DFT results

Calculations on Ga5Pd3Y2 (#36) with r2SCAN meta-GGA yield an average QTAIM atomic volume of Y of 15.2 Å^3, an average QTAIM atomic volume of Pd of 21.5 Å^3 and an average QTAIM atomic volume of Ga of 16.9 Å^3.
Calculations on the tetragonal Ba2SnO4(001)/orthorhombic SrN6(011) interface with r²SCAN+rVV10 with HSE06 band edges yield a VBO (Ba2SnO4 relative to SrN6) of 1.59 eV and a CBO (Ba2SnO4 relative to SrN6) of 1.10 eV.
Calculations on Ti2MoRu (Fm-3m) with PET-OMAD-S (machine-learned potential) yield a volume per atom of 14.6 A^3/atom.
Calculations on MnBaCO3F2 (#176) (spins ferromagnetic) with r2SCAN meta-GGA yield a maximum site-projected spin moment of 4.310 μ_B.
With r²SCAN+rVV10, we obtain for Pd2CoTe6 (#12) an EFG tensor eigenvalue Vzz for Co of 2.02 ×10²¹ V/m², an EFG asymmetry parameter η at the Co site of 0.52, a Co NQCC (absolute value) of 20.5 MHz, a highest Co NQR frequency of 4.27 MHz, an EFG tensor eigenvalue Vzz for Pd of 2.29 ×10²¹ V/m² and an EFG asymmetry parameter η at the Pd site of 0.25.
Calculations on the (1 0 3) Mn2NdSi2 surface (#139) (Mn-terminated, with Si beneath) with r2SCAN meta-GGA yield a displacement of surface manganese atoms away from the middle of the slab of -0.15 Å.
Calculations on P-3m1 CaCd2P2(0001) on P42/nmc HfO2(001), fit 2 with r²SCAN+rVV10 with HSE06 band edges yield a VBO (CaCd2P2 relative to HfO2) of 4.24 eV and a CBO (CaCd2P2 relative to HfO2) of -0.450 eV.
With PET-MAD-S 1.6 (machine-learned potential), we obtain for ordered GaP0.2As0.8 (#119) (+0.8% biaxial strain in the (001) plane) a volume per atom of 22.5 A^3/atom.
With r2SCAN meta-GGA, we obtain for Ba4OCl6 (P63mc) a powder d_eff of 0.22 pm/V, a largest nonlinear optical coefficient d with fundamental and second harmonic polarised in the same direction of 0.54 pm/V and a Miller's ratio of 0.028 pm/V.
With r2SCAN meta-GGA, we obtain for CuNiCoSe4 (Imma) a Cu 3d PDOS per atom integrated over occupied states of 9.6, a centre of gravity of the occupied Cu 3d states with respect to the Fermi energy of -2.81 eV, a Ni 3d PDOS per atom integrated over occupied states of 8.6, a centre of gravity of the occupied Ni 3d states with respect to the Fermi energy of -2.78 eV, a Co 3d PDOS per atom integrated over occupied states of 7.7 and a centre of gravity of the occupied Co 3d states with respect to the Fermi energy of -1.95 eV.
Calculations on amorphous Si85H8C7 at 2.114 g/cm³ with r²SCAN+rVV10 (remark: a learned potential made the glass) yield a P of -2.6 GPa.
With r2SCAN meta-GGA, we obtain for the (1 0 2) AlAg2BS4 surface (#82) a surface formation energy of 0.48 J m⁻².